crystal; symmetry; case; method; remark; result
trigonal Sn₂AuIr; P3̄m1; -; DFT-r2SCAN; -; bulk modulus B 123 GPa
monoclinic ZrBaAsPO₈; Cm; (001) in-plane biaxial strain of -1.6%; HSE06+BSE; -; "lowest direct exciton binding energy 1.211 eV; optical gap (lowest bright exciton) 4.988 eV; n at 589 nm including e–h interaction 1.845"
trigonal LaH₆P₃O₁₂; P3; As substituting for P, site fraction 1/9; DSH; -; "calculated maximum bandgap in the neighbourhood of the Fermi energy 9.480 eV; calculated E_LUMO − E_HOMO 9.480 eV"
Ag7Al; P4/mmm; -; DFT-r2SCAN; -; (ρλ)_max (worst transport axis) 10.5 ×10⁻¹⁶ Ω m²
hexagonal Ru₆YP₄; P6̄m2; neutral P-on-Ru antisite defect (11-fold site), 33-atom supercell, elemental reference states; DFT (LDA); doubtful: it includes the strain energy of another functional's geometry; formation enthalpy 1.4 eV
tetragonal GaInPd₂Ca; P4/nmm; (100) surface, 4.3 Å slab; DFT-HSE06; -; near-Fermi-level density of states (DOS, window half-width ≈ 0.2 eV) 0.415 states/eV per atom
triclinic ZnCaSi₃O₈; P1̄; holes; r²SCAN with spin–orbit coupling; The holes are so heavy that they may hop rather than move in bands, which the calculation assumes; "Seebeck coefficient (1e+18 cm⁻³ doping, 900 K) 796 μV/K; Seebeck coefficient (1e+19 cm⁻³ doping, 900 K) 598 μV/K; Seebeck coefficient (1e+20 cm⁻³ doping, 900 K) 399 μV/K; Seebeck coefficient (1e+21 cm⁻³ doping, 900 K) 198 μV/K"
tetragonal AlPt₃Ca₂Ge₄; P4̄m2; neutral Pt vacancy (8-fold site), 30-atom supercell, elemental reference states; DFT-r2SCAN; -; formation enthalpy 2.0 eV